Nb₂Zr₂C₃ [C2/m]; DFT (r2SCAN); bulk modulus B0 206 GPa